DFT results

formula; symmetry; theory; ΔE_f [eV atom⁻¹]
tetragonal Cr2GeO5; I41/amd; r2SCAN+U; -2.2
rhombohedral palladium tin fluoride PdSnF6; R-3; r2SCAN meta-GGA; -2.2